Simulation summary

compound  space group  system  theory  E_g used (HSE06+SOC) [eV]
Ca2BiF  Cmcm  temperature: 900, bands: hse06, carriers: electrons, doping: 19  r2SCAN's bands fitted to HSE06's (with spin-orbit coupling)  0.70